First-principles data

crystal	space group	method	remark	result
LaScSeS2	Pnma	HSE	-	conventional cell volume 480.0 Å³; number of formula units Z 4; volume per atom 24.00 Å³
AlRu₅Zr₄	P4/mmm	r²SCAN	-	conventional cell volume 165.5 Å³; number of atoms in the cell 10; volume per atom 16.55 Å³
Al₂FeTi₄O	P3̄m1	r²SCAN	doubtful	conventional cell volume (8 atoms) 113.0 Å³
MgPt3In2	P-3m1	MACE-MPA-0 (machine-learned potential)	-	conventional cell volume (Z = 1) 105.1 Å³; volume per atom 17.52 Å³